Computed values

Within HSE06+D3, C14H18Ag2Cl4N2 in C2/m is found to have a minimum distance from N to its nearest neighbors of 1.345 angstrom and a maximum distance from N to its first-shell neighbors of 1.347 angstrom.
Mobile holes (h⁺) in BaB₂S₄ in No. 9 was studied in HSE06 + spin-orbit coupling, where its 300 K Seebeck coefficient when doped to 1e+18 carriers per cubic centimeter equals 694 μV K⁻¹, its 300 K Seebeck coefficient when doped to 1e+19 carriers per cubic centimeter equals 496 μV K⁻¹, its 300 K Seebeck coefficient when doped to 1e+20 carriers per cubic centimeter equals 304 μV K⁻¹ and its 300 K Seebeck coefficient when doped to 1e+21 carriers per cubic centimeter equals 135 μV K⁻¹.
Within r2SCAN, RbB₃N₂H₁₂ in No. 14 is found to have a per-atom electron population of the occupied H(1s) states of 0.8 and a VBM-referenced center of mass of the occupied H 1s partial DOS of -2.44 eV.
Within r²SCAN+rVV10, Ba₂Ag₃InBi₄ in No. 115 is found to have a ρλ along the worst axis of 997 ×10⁻¹⁶ Ω m².
Pd₂Pt₆Zn in No. 136 was studied in r2SCAN, where its ε2^inter(3 eV) equals 11 and its ε2^inter(5 eV) equals 4.8.
Within r2SCAN, HfSnO₄ in No. 109 is found to have an average atomic basin volume of hafnium from Bader analysis of 10.0 Å^3, an average atomic basin volume of tin from Bader analysis of 9.9 Å^3 and an average atomic basin volume of oxygen from Bader analysis of 13.6 Å^3.
Tl₂Pu₃TeO₁₂ in No. 2 was studied in r²SCAN+U, where its EFG tensor eigenvalue Vzz for Tl equals -18.0 ×10²¹ V/m², its Tl quadrupolar asymmetry parameter ηQ equals 0.36, its EFG tensor eigenvalue Vzz for Te equals 13.8 ×10²¹ V/m² and its Te quadrupolar asymmetry parameter ηQ equals 0.45.
In2O3 in C2/m was studied in r2SCAN, where its electron effective mass along [010] equals 0.21 m0 and its electron mass transverse to that direction equals 0.19 m0. In the lab, In2O3 (cubic, Ia-3) shows an electron mass of 0.3 m_e.
A single tin impurity atom in L10 titanium aluminide was studied in r2SCAN (remark: it replaces Al), where its dissolution enthalpy under solute-saturated conditions equals 0.24 eV and its volume change ΔV equals 5.7 Å³ per solute atom.
FrKS in No. 129 was studied in r²SCAN + spin-orbit coupling, where its valence-band spin splitting equals 0.00 meV, its valence-band spin-splitting coefficient α equals 0.00 eV Å, its spin splitting of the conduction band equals 0.00 meV and its spin-splitting coefficient αCB equals 0.00 eV Å.
Te₄Sb₃AsBr₄ in No. 8 was studied in rVV10, where its lowest zone-center optical phonon frequency (negative if imaginary) equals 37.57 cm^-1.
Within PBEsol, Ba₂AuP in No. 225 is found to have a lowest zone-center optical phonon frequency (negative if imaginary) of 63.81 cm^-1 and a linear birefringence (e-ray index minus o-ray index) of 0.000.
CaCu5-type ThNi₅ was studied in r²SCAN + spin-orbit coupling, where its spin part of the magnetisation equals 0.19 T.
Within r2SCAN, MgCoGe₂ in No. 63 is found to have an ε2^inter(0.5 eV) of 38, an ε2^inter(0.75 eV) of 19, an ε2^inter(1 eV) of 13, an ε2^inter(1.25 eV) of 21, an ε2^inter(1.5 eV) of 26 and an ε2^inter(2 eV) of 24.
Within HSE06 + spin-orbit coupling, mobile holes (h⁺) in WMo₂Te₆ in No. 156 is found to have a 300 K Seebeck coefficient when doped to 1e+18 carriers per cubic centimeter of 390 μV K⁻¹, a 300 K Seebeck coefficient when doped to 1e+19 carriers per cubic centimeter of 193 μV K⁻¹, a 300 K Seebeck coefficient when doped to 1e+20 carriers per cubic centimeter of 37 μV K⁻¹ and a 300 K Seebeck coefficient when doped to 1e+21 carriers per cubic centimeter of 41 μV K⁻¹.
Within PET-OMAD-S (machine-learned potential), a substitutional Al impurity at the Zn site in MgAuZn₂ in No. 139 (1 out of 16) is found to have a substitution energy E_sub of 0.13 eV.